PBEsol+DMFT gives orthorhombic Ge1 Ni1 Y2 (space group Amm2) an electronic heat capacity coefficient γ of 5.860 mJ/(mol K²). r2SCAN, quasi-harmonic to first order, at constant pressure, with the electrons' part, if any gives Hf4Sn2CN (space group P-3m1) a heat capacity at constant pressure at 300 K by r2SCAN of 180.0 J/(mol K). r2SCAN gives tetragonal Au1 Hf1 Pt1 Rh1 (space group I-4m2) an energy above hull of 53 meV/atom, a cohesive energy of 6.03 eV/atom, a states at Fermi level of 0.38 per eV per atom, an unenhanced Sommerfeld coefficient of 3.56 mJ/(mol K²), a density of 17.09 g/cm³ and a formation energy with spin-orbit coupling of -0.809 eV/atom. r2SCAN gives rhombohedral Co1 Sc2 Zn3 (space group R-3m) an energy above hull of 37 meV/atom, a cohesive energy of 3.20 eV/atom, a states at Fermi level of 0.53 per eV per atom, an unenhanced Sommerfeld coefficient of 7.44 mJ/(mol K²) and a density of 6.06 g/cm³. PBEsol+DMFT predicts that tetragonal Al2 Cu1 Ti3 (space group P4/mmm) has an electronic heat capacity coefficient γ of 13.536 mJ/(mol K²). r2SCAN gives monoclinic Ag5 Au2 Pd5 (space group C2/m) an energy above hull of 6 meV/atom, a cohesive energy of 3.57 eV/atom, a states at Fermi level of 0.31 per eV per atom, an unenhanced Sommerfeld coefficient of 8.9 mJ/(mol K²), a density of 12.49 g/cm³ and a formation energy with spin-orbit coupling of -0.098 eV/atom. r2SCAN predicts that Cr2MnPt9 (space group P4/mmm) has an energy above hull of 0.0 meV/atom, a cohesive energy of 5.51 eV/atom, a states at Fermi level of 0.95 per eV per atom, an unenhanced Sommerfeld coefficient of 26.9 mJ/(mol K²), a density of 17.81 g/cm³ and a formation energy with spin-orbit coupling of -0.378 eV/atom. self-consistent phonons (a learned potential corrected by r2SCAN+rVV10, on DFT's structure as the potential relaxed it when warm) gives tetragonal In1 O1 (space group I4/mmm) a temperature from which it is stable by SCPH in a potential corrected to r2SCAN of 0.0 K, an anharmonicity σ, without zero-point motion, at 600 K by SCPH in a potential corrected to r2SCAN of 0.31, a static frequency of the softest mode that doubles the cell at 600 K by SCPH in a potential corrected to r2SCAN of 44 cm⁻¹, a static frequency of the lowest optical mode at Γ at 600 K by SCPH in a potential corrected to r2SCAN of 130 cm⁻¹, a lowest static frequency in the superlattice at 600 K by SCPH in a potential corrected to r2SCAN of 26 cm⁻¹ and a vibrational entropy at 600 K by SCPH in a potential corrected to r2SCAN of 81.0 J/(mol K). r2SCAN predicts that tetragonal ordered Mg0.5Cd0.5S (space group P-4m2) has a vibrational entropy (50 K) of 8.2 J/(mol K), a vibrational entropy (100 K) of 21.0 J/(mol K), a vibrational entropy (200 K) of 44.2 J/(mol K), a vibrational entropy (298 K) of 61.4 J/(mol K), a vibrational entropy (600 K) of 94.2 J/(mol K) and a vibrational entropy (1000 K) of 119.4 J/(mol K). r2SCAN gives orthorhombic Mn1 Ru6 Si5 (space group Cmmm) an energy above hull of 5 meV/atom, a cohesive energy of 5.99 eV/atom, a states at Fermi level of 0.24 per eV per atom, an unenhanced Sommerfeld coefficient of 6.8 mJ/(mol K²) and a density of 8.89 g/cm³. PBEsol+DMFT gives trigonal Co1 Cu3 Pt4 (space group P3m1) an electronic heat capacity coefficient γ of 80.16 mJ/(mol K²). r2SCAN gives Ta2MnFeIr2Zn2 (space group P-4m2) an energy above hull of 54 meV/atom, a cohesive energy of 5.47 eV/atom, a states at Fermi level of 0.53 per eV per atom, an unenhanced Sommerfeld coefficient of 10.00 mJ/(mol K²), a density of 14.09 g/cm³ and a formation energy with spin-orbit coupling of -0.348 eV/atom.